Simulation summary

compound	space group	case	functional	remark	result
a-In<sub>0.7</sub>Hf<sub>0.3</sub>O<sub>1.65</sub>/4H-SiC gate stack	-	-	r2SCAN with hybrid band edges	a learned potential made the glass; this method failed a lab check: barrier for electrons	conduction-band offset (In<sub>0.7</sub>Hf<sub>0.3</sub>O<sub>1.65</sub> minus 4H-SiC) -1.712 eV
laitakarite (Bi<sub>4</sub>Se<sub>3</sub>)	-	-	r2SCAN+SOC	The undoped crystal's own electrons and holes change the coefficient by 10 μV/K or more up to 10²⁰ per cm³ at 300 K, up to 10²⁰ at 600 K and up to 10²¹ at 900 K, and the second set's often at heavier doping and lower temperature too. Those values, of which some even have their sign reversed, hang on the overlap, and on giving electrons and holes the same relaxation time. r2SCAN can close a real gap. HSE06 gives these bands no gap	conductivity-to-relaxation-time ratio (undoped, a direction, 300 K) 41 ×10¹⁸ per Ω m s; conductivity-to-relaxation-time ratio (undoped, a direction, 600 K) 40 ×10¹⁸ per Ω m s; conductivity-to-relaxation-time ratio (undoped, a direction, 900 K) 44 ×10¹⁸ per Ω m s; ratio of c-axis electrical conductivity to relaxation time at room temperature without doping 17 ×10¹⁸ per Ω m s; ratio of c-axis electrical conductivity to relaxation time at 600 K without doping 16 ×10¹⁸ per Ω m s; ratio of c-axis electrical conductivity to relaxation time at 900 K without doping 18 ×10¹⁸ per Ω m s
Nd<sub>2</sub>AlO<sub>3</sub>N	#107	-	r2SCAN	-	absolute value of eQV_zz/h at the nitrogen nucleus 0.678 MHz; highest zero-field quadrupole resonance frequency of the N nuclei 0.509 MHz
CuCdAlS<sub>3</sub>	#20	-	r2SCAN	-	magnetic moment 0.00 μ_B/atom
Pd<sub>5</sub>Ag	#65	-	r2SCAN	-	Curie point 82 K; magnetic transition temperature (MFA) 115 K; Weiss temperature θ<sub>W</sub> 115 K; spin-wave bandwidth 452 meV
Fe5Ir	Cmmm	-	r2SCAN	-	reflectivity at 450 nm 51 %; reflectivity at 550 nm 55 %; reflectivity at 633 nm 57 %; reflectivity at 650 nm 57 %
tetragonal Hf2Ni2AlBi	I-42d	-	r2SCAN	-	energy separation ΔE to the next valence band 0.00 eV
monoclinic argentic oxide	-	-	r2SCAN	-	low-frequency dielectric constant 23.7
CuBiZrS<sub>4</sub>	#74	at 0.5 gigapascals	r2SCAN	-	a 7.508 Å; lattice parameter b 7.585 Å; lattice parameter c 10.90 Å; crystallographic density D<sub>x</sub> 5.266 g/cm^3; mean distance to the closest neighbouring atom 2.430 Å; min. Zr–1NN distance 2.560 Å
D019 Fe3Ga	P63/mmc	-0.8% biaxial strain in the (10-10) plane	PET-OMat-S (machine-learned potential)	-	softest optical mode frequency at q = 0 (negative if unstable) 123.8 cm⁻¹
elemental silicon (Si)	-	complex formed by a nitrogen interstitial and nitrogen on a lattice site	HSE06	-	pair binding energy (N<sub>Si</sub> (q = 0) + N<sub>i</sub> (q = 0) → (N<sub>Si</sub>–N<sub>i</sub>) (q = 0), positive means attraction) 2.30 eV
GaS/ZrNI van der Waals heterostructure	-	-	HSE06 with r2SCAN's spin-orbit shift	-	calculated band gap E<sub>g</sub> of ZrNI 1.168 eV; calculated band gap E<sub>g</sub> of GaS 3.297 eV
Cu<sub>3</sub>AuO<sub>2</sub>	#166	temperature: 600, bands: hse06, carriers: holes, doping: 19	phonons at Γ and the response to a field (r2SCAN+U)	-	ε<sub>static</sub> as supplied to AMSET 8.6; polar phonon effective energy ħω_eff 30 meV
SnGe<sub>4</sub>SSe<sub>4</sub>	#160	uniaxial strain ∥ [0001]: -3%	LDA	doubtful: it relaxed to a cell whose proportions differ from the given one's by over 8%	calculated direct band gap 0.382 eV
Mg<sub>2</sub>PtPd<sub>3</sub>	#65	biaxial ε<sub>∥</sub> = +2.25%, (001) plane	HSE12s	-	density of states within about 0.2 eV of the Fermi energy 0.255 states/eV per atom; ΔE vs. the undeformed cell 2.736 meV atom⁻¹; avg. in-plane stress (+ = tension) 1.476 GPa
NiPS<sub>4</sub>	#12	-	r2SCAN+rVV10	-	formation energy from the elements -0.26 eV/atom
Mg<sub>2</sub>Sn<sub>2</sub>GeO<sub>8</sub>	#12	substitutional gallium on the tin site, 1-in-4 replacement	PBEsol	-	calculated maximum gap around the Fermi energy 2.322 eV; calculated gap between the highest occupied and lowest unoccupied levels 0.000 eV
SiAs<sub>4</sub>Se<sub>8</sub>	#216	-	r2SCAN+SOC	The undoped crystal's own electrons and holes change the coefficient by 10 μV/K or more up to 10¹⁸ per cm³ at 600 K and up to 10¹⁹ at 900 K, and the second set's often at heavier doping and lower temperature too. Those values, of which some even have their sign reversed, hang on the gap, and on giving electrons and holes the same relaxation time. r2SCAN usually makes a gap too narrow. HSE06 gives these bands a gap of 0.98 eV	intrinsic σ/τ at 600 K 0.019 ×10¹⁸ per Ω m s; intrinsic σ/τ at 900 K 0.30 ×10¹⁸ per Ω m s
Re<sub>3</sub>CN	#186	-	r2SCAN	-	V/N 11.2 Å^3/atom
C9H7N5	P-1	-	GW (G0W0@r2SCAN)	-	calculated VBM–CBM gap 6.36 eV
V<sub>6</sub>O<sub>7</sub>F<sub>5</sub>	#1	-	r2SCAN+U	-	n(V 3d) per atom summed over filled states 3.0; vanadium 3d band centre (filled states only, valence band top at zero) -2.78 eV; n(O 2p) per atom summed over filled states 4.9; oxygen 2p band centre (filled states only, valence band top at zero) -4.38 eV; n(F 2p) per atom summed over filled states 5.6; fluorine 2p band centre (filled states only, valence band top at zero) -6.71 eV
Na<sub>4</sub>SrHg<sub>3</sub>F<sub>12</sub>	#204	-	r2SCAN	-	shortest Na–F bond length 2.20 Å; shortest Hg–F bond length 2.21 Å; shortest Sr–F bond length 2.79 Å
strontium tellurate (SrTeO<sub>4</sub>)	#15	neutral oxygen-site vacancy (next to 1 Te), 24-atom host supercell, chemical potentials taken from the elemental phases	HSE06	-	defect formation enthalpy ΔH<sub>f</sub> 1.56 eV
cubic Pd(111)/tetragonal Ti<sub>5</sub>Te<sub>4</sub>(110) interface	-	-	r2SCAN+rVV10	-	separation work 2.50 J m⁻²; smallest cross-interface atomic separation 2.42 Å; contact potential difference 1.49 eV
CaNi2Sn2	C2/m	-	r2SCAN	-	second-order elastic constant C<sub>44</sub> 32.7 GPa; second-order elastic constant C<sub>55</sub> 31.9 GPa; second-order elastic constant C<sub>66</sub> 18.9 GPa; second-order elastic constant C<sub>15</sub> -7.0 GPa; second-order elastic constant C<sub>25</sub> 3.3 GPa; second-order elastic constant C<sub>35</sub> -8.9 GPa
Hf<sub>2</sub>Ni<sub>2</sub>Be<sub>15</sub>	#166	-	r2SCAN	-	width of the hyperbolic frequency range 0.00 eV; avg. Im ε<sub>inter</sub> for λ from 800 to 2500 nm 43
PtCu<sub>4</sub>Au	#47	-	r2SCAN	-	plasma frequency ω<sub>p</sub> 6.38 eV; rms band velocity at the Fermi level 8.48 ×10⁵ m/s; ρλ 10.7 ×10⁻¹⁶ Ω m²; plasma frequency along the direction where it is lowest 6.30 eV; max. plasma freq. 6.47 eV; product of resistivity and electron mean free path along the most favourable axis 9.93 ×10⁻¹⁶ Ω m²
Sc<sub>2</sub>Ga<sub>3</sub>	#43	-	r2SCAN	-	average QTAIM charge of Sc 1.45 e; average QTAIM charge of Ga -0.97 e
Ti<sub>2</sub>Ge<sub>3</sub>Si	#20	for T = 600 K	r2SCAN	metallic, and in good metals electrons carry most of the heat; by r2SCAN, their part is 53 W/(m K) at 300 K; the lattice part leaves out scattering by electrons, so may be too high	lattice thermal conductivity κ<sub>L</sub> in the a direction 3.2 W m⁻¹ K⁻¹; κ<sub>ph</sub> ∥ b 3.7 W m⁻¹ K⁻¹; κ<sub>ph</sub> ∥ c 5.2 W m⁻¹ K⁻¹
V<sub>5</sub>Cr<sub>4</sub>Au	#123	-	r2SCAN	-	V/N 13.4 Å^3/atom
Ba<sub>2</sub>RuO<sub>2</sub>Se<sub>2</sub>	#12	substitutional arsenic on the selenium site, x_As = 25%	PBEsol+DMFT	-	maximum dynamically screened moment of a d shell in the paramagnetic state 1.663 μ_B; max. d-shell μ<sub>inst</sub> 2.115 μ_B
CaZnGe2N4	I-4	at 300 K	r2SCAN	-	lattice thermal conductivity κ<sub>L</sub> in the a direction 13 W m⁻¹ K⁻¹; κ<sub>ph</sub> ∥ b 13 W m⁻¹ K⁻¹; κ<sub>ph</sub> ∥ c 12 W m⁻¹ K⁻¹